Calculated properties

Calculations on electron carriers in MoIn<sub>2</sub>O<sub>6</sub> in #136 with HSE06 + spin-orbit coupling yield a S (900 K, doping 1e+18 cm⁻³) of -609 μV K⁻¹, a S (900 K, doping 1e+19 cm⁻³) of -412 μV K⁻¹, a S (900 K, doping 1e+20 cm⁻³) of -223 μV K⁻¹ and a S (900 K, doping 1e+21 cm⁻³) of -86 μV K⁻¹.
Calculations on holes in the valence band of K<sub>3</sub>SiF<sub>7</sub> in #127 with HSE06 + spin-orbit coupling (remark: The holes are so heavy that they may hop rather than move in bands, which the calculation assumes) yield a S (900 K, doping 1e+18 cm⁻³) of 896 μV K⁻¹, a S (900 K, doping 1e+19 cm⁻³) of 697 μV K⁻¹, a S (900 K, doping 1e+20 cm⁻³) of 499 μV K⁻¹ and a S (900 K, doping 1e+21 cm⁻³) of 299 μV K⁻¹.
With r2SCAN + spin-orbit coupling, we obtain for electron carriers in InMgSm in #189 (remark: The undoped crystal's own electrons and holes change the coefficient by 10 μV/K or more up to 10²¹ per cm³ at 300 K, up to 10²¹ at 600 K and up to 10²¹ at 900 K, and the second set's often at heavier doping and lower temperature too. Those values hang on the overlap, and on giving electrons and holes the same relaxation time. r2SCAN can close a real gap. In the DFT code and without spin-orbit coupling, HSE06 gives these bands no gap) a S (900 K, doping 1e+18 cm⁻³) of -24 μV K⁻¹, a S (900 K, doping 1e+19 cm⁻³) of -24 μV K⁻¹, a S (900 K, doping 1e+20 cm⁻³) of -29 μV K⁻¹ and a S (900 K, doping 1e+21 cm⁻³) of -49 μV K⁻¹.
Calculations on electron carriers in Ga<sub>4</sub>As<sub>3</sub>N in #215 with HSE06 + spin-orbit coupling yield a S (900 K, doping 1e+18 cm⁻³) of -9 μV K⁻¹, a S (900 K, doping 1e+19 cm⁻³) of -25 μV K⁻¹ and a S (900 K, doping 1e+20 cm⁻³) of -87 μV K⁻¹.
With HSE06 + spin-orbit coupling, we obtain for holes in the valence band of CeLi<sub>2</sub>N<sub>2</sub> in #164 a S (900 K, doping 1e+18 cm⁻³) of 772 μV K⁻¹, a S (900 K, doping 1e+19 cm⁻³) of 574 μV K⁻¹, a S (900 K, doping 1e+20 cm⁻³) of 379 μV K⁻¹ and a S (900 K, doping 1e+21 cm⁻³) of 208 μV K⁻¹.
With r2SCAN + spin-orbit coupling, we obtain for electrons in BaHfV2O8 in P-3m1 a S (900 K, doping 1e+18 cm⁻³) of -746 μV K⁻¹, a S (900 K, doping 1e+19 cm⁻³) of -548 μV K⁻¹, a S (900 K, doping 1e+20 cm⁻³) of -352 μV K⁻¹ and a S (900 K, doping 1e+21 cm⁻³) of -171 μV K⁻¹.
With r2SCAN + spin-orbit coupling, we obtain for holes in BaAgVS4 in P21/m (remark: The undoped crystal's own electrons and holes change the coefficient by 10 μV/K or more up to 10¹⁸ per cm³ at 900 K, and the second set's often at heavier doping and lower temperature too. Those values hang on the gap, and on giving electrons and holes the same relaxation time. r2SCAN usually makes a gap too narrow) a S (900 K, doping 1e+18 cm⁻³) of 587 μV K⁻¹, a S (900 K, doping 1e+19 cm⁻³) of 556 μV K⁻¹, a S (900 K, doping 1e+20 cm⁻³) of 361 μV K⁻¹ and a S (900 K, doping 1e+21 cm⁻³) of 173 μV K⁻¹.
Calculations on electron carriers in GaMgY in #189 with r2SCAN + spin-orbit coupling (remark: The undoped crystal's own electrons and holes change the coefficient by 10 μV/K or more up to 10²¹ per cm³ at 300 K, up to 10²¹ at 600 K and up to 10²¹ at 900 K, and the second set's often at heavier doping and lower temperature too. Those values hang on the overlap, and on giving electrons and holes the same relaxation time. r2SCAN can close a real gap. HSE06 gives these bands no gap) yield a S (900 K, doping 1e+18 cm⁻³) of -29 μV K⁻¹, a S (900 K, doping 1e+19 cm⁻³) of -30 μV K⁻¹, a S (900 K, doping 1e+20 cm⁻³) of -36 μV K⁻¹ and a S (900 K, doping 1e+21 cm⁻³) of -63 μV K⁻¹.
With r2SCAN + spin-orbit coupling, we obtain for electron carriers in ScBiO<sub>4</sub> in #65 (remark: The undoped crystal's own electrons and holes change the coefficient by 10 μV/K or more up to 10¹⁸ per cm³ at 900 K, and the second set's often at heavier doping and lower temperature too. Those values hang on the gap, and on giving electrons and holes the same relaxation time. r2SCAN usually makes a gap too narrow. HSE06 gives these bands a gap of 1.80 eV) a S (900 K, doping 1e+18 cm⁻³) of -424 μV K⁻¹, a S (900 K, doping 1e+19 cm⁻³) of -286 μV K⁻¹ and a S (900 K, doping 1e+20 cm⁻³) of -126 μV K⁻¹.
With HSE06 + spin-orbit coupling, we obtain for electron carriers in Sr<sub>3</sub>Te<sub>2</sub>S in #164 a S (900 K, doping 1e+18 cm⁻³) of -627 μV K⁻¹, a S (900 K, doping 1e+19 cm⁻³) of -430 μV K⁻¹, a S (900 K, doping 1e+20 cm⁻³) of -237 μV K⁻¹ and a S (900 K, doping 1e+21 cm⁻³) of -79 μV K⁻¹.
Calculations on electron carriers in Ba<sub>4</sub>MgC<sub>4</sub>N<sub>8</sub>F<sub>2</sub> in #14 with r2SCAN + spin-orbit coupling yield a S (900 K, doping 1e+18 cm⁻³) of -750 μV K⁻¹, a S (900 K, doping 1e+19 cm⁻³) of -552 μV K⁻¹, a S (900 K, doping 1e+20 cm⁻³) of -354 μV K⁻¹ and a S (900 K, doping 1e+21 cm⁻³) of -162 μV K⁻¹.
With HSE06 + spin-orbit coupling, we obtain for holes in BeAg2GeS4 in I-4 a S (900 K, doping 1e+18 cm⁻³) of 813 μV K⁻¹, a S (900 K, doping 1e+19 cm⁻³) of 615 μV K⁻¹, a S (900 K, doping 1e+20 cm⁻³) of 417 μV K⁻¹ and a S (900 K, doping 1e+21 cm⁻³) of 218 μV K⁻¹.
With r2SCAN + spin-orbit coupling, we obtain for holes in the valence band of ZnSb<sub>2</sub>F<sub>8</sub> in #12 a S (900 K, doping 1e+18 cm⁻³) of 806 μV K⁻¹, a S (900 K, doping 1e+19 cm⁻³) of 607 μV K⁻¹, a S (900 K, doping 1e+20 cm⁻³) of 409 μV K⁻¹ and a S (900 K, doping 1e+21 cm⁻³) of 209 μV K⁻¹.
With HSE06 + spin-orbit coupling, we obtain for electron carriers in 3R-moly disulfide in #160 a S (900 K, doping 1e+18 cm⁻³) of -748 μV K⁻¹, a S (900 K, doping 1e+19 cm⁻³) of -551 μV K⁻¹, a S (900 K, doping 1e+20 cm⁻³) of -354 μV K⁻¹ and a S (900 K, doping 1e+21 cm⁻³) of -171 μV K⁻¹.
Calculations on electron carriers in Ga<sub>2</sub>Ag<sub>2</sub>Se<sub>3</sub>S in #5 with HSE06 + spin-orbit coupling yield a S (900 K, doping 1e+18 cm⁻³) of -392 μV K⁻¹, a S (900 K, doping 1e+19 cm⁻³) of -204 μV K⁻¹ and a S (900 K, doping 1e+20 cm⁻³) of -71 μV K⁻¹.
With r2SCAN + spin-orbit coupling, we obtain for electrons in Mg2SnSiP4 in I-4 a S (900 K, doping 1e+18 cm⁻³) of -664 μV K⁻¹, a S (900 K, doping 1e+19 cm⁻³) of -466 μV K⁻¹, a S (900 K, doping 1e+20 cm⁻³) of -274 μV K⁻¹ and a S (900 K, doping 1e+21 cm⁻³) of -124 μV K⁻¹.
With r2SCAN + spin-orbit coupling, we obtain for holes in the valence band of mercuric molybdate in #15 a S (900 K, doping 1e+18 cm⁻³) of 777 μV K⁻¹, a S (900 K, doping 1e+19 cm⁻³) of 578 μV K⁻¹, a S (900 K, doping 1e+20 cm⁻³) of 381 μV K⁻¹ and a S (900 K, doping 1e+21 cm⁻³) of 188 μV K⁻¹.
Calculations on electrons in Cd(CH4N2S)2(SCN)2·2H2O in P-1 with HSE06 + spin-orbit coupling yield a S (900 K, doping 1e+18 cm⁻³) of -737 μV K⁻¹, a S (900 K, doping 1e+19 cm⁻³) of -538 μV K⁻¹, a S (900 K, doping 1e+20 cm⁻³) of -339 μV K⁻¹ and a S (900 K, doping 1e+21 cm⁻³) of -133 μV K⁻¹.
With HSE06 + spin-orbit coupling, we obtain for holes in the valence band of LiSi<sub>2</sub>B in #137 a S (900 K, doping 1e+18 cm⁻³) of 549 μV K⁻¹, a S (900 K, doping 1e+19 cm⁻³) of 358 μV K⁻¹, a S (900 K, doping 1e+20 cm⁻³) of 214 μV K⁻¹ and a S (900 K, doping 1e+21 cm⁻³) of 145 μV K⁻¹.
With r2SCAN + spin-orbit coupling, we obtain for holes in the valence band of In<sub>6</sub>PtSi<sub>2</sub>O<sub>9</sub> in #225 a S (900 K, doping 1e+18 cm⁻³) of 812 μV K⁻¹, a S (900 K, doping 1e+19 cm⁻³) of 614 μV K⁻¹, a S (900 K, doping 1e+20 cm⁻³) of 415 μV K⁻¹ and a S (900 K, doping 1e+21 cm⁻³) of 215 μV K⁻¹.
Calculations on electrons in CaAg2Te2 in P-3m1 with r2SCAN + spin-orbit coupling yield a S (900 K, doping 1e+18 cm⁻³) of -416 μV K⁻¹, a S (900 K, doping 1e+19 cm⁻³) of -228 μV K⁻¹ and a S (900 K, doping 1e+20 cm⁻³) of -98 μV K⁻¹.
With HSE06 + spin-orbit coupling, we obtain for electrons in 1T-TiS2 in P-3m1 a S (900 K, doping 1e+18 cm⁻³) of 72 μV K⁻¹, a S (900 K, doping 1e+19 cm⁻³) of -263 μV K⁻¹, a S (900 K, doping 1e+20 cm⁻³) of -344 μV K⁻¹ and a S (900 K, doping 1e+21 cm⁻³) of -171 μV K⁻¹.
Calculations on holes in the valence band of tetragonal tungstia in #130 with HSE06 + spin-orbit coupling yield a S (900 K, doping 1e+18 cm⁻³) of 890 μV K⁻¹, a S (900 K, doping 1e+19 cm⁻³) of 692 μV K⁻¹, a S (900 K, doping 1e+20 cm⁻³) of 494 μV K⁻¹ and a S (900 K, doping 1e+21 cm⁻³) of 295 μV K⁻¹.
Calculations on electrons in LaPdSbO6 in P-31c with HSE06 + spin-orbit coupling yield a S (900 K, doping 1e+18 cm⁻³) of -802 μV K⁻¹, a S (900 K, doping 1e+19 cm⁻³) of -604 μV K⁻¹, a S (900 K, doping 1e+20 cm⁻³) of -405 μV K⁻¹ and a S (900 K, doping 1e+21 cm⁻³) of -205 μV K⁻¹.